First-principles data

* CrPd3 (I4/mmm), -0.8% biaxial strain in the (001) plane: PBEsol+SOC density of electronic states g(E) within roughly 0.2 eV on either side of the Fermi level 1.299 states/eV per atom, largest atomic spin magnetic moment 2.685 Bohr magnetons, largest absolute orbital contribution to an atom's magnetic moment 0.033 Bohr magnetons
* GeSi2O6 (No. 15): r²SCAN ωLO,max 1216 cm⁻¹
* Sn2Zr2Sc (No. 127), Sn-119 Mossbauer data: r²SCAN δ(Sn) relative to CaSnO3 or SnO2 1.73 mm/s, quadrupolar splitting for Sn -0.74 mm/s, electric field gradient (EFG) Vzz at tin nuclei 8.86 ×10²¹ V/m², electric field gradient asymmetry η at the tin nucleus 0.15
* TaSrNa5P4 (No. 9): r²SCAN calculated direct band gap with SOC 1.82 eV